Sc4RuCo in I422 was studied in SOGGA, where its DOS near E_F (about ±0.2 eV) equals 1.017 states/eV per atom. Au3Zn in P-6m2 was studied in rSCAN, where its DOS near E_F (about ±0.2 eV) equals 0.293 states/eV per atom and its Fermi-surface average of v_F equals 10.18 10⁵ m/s.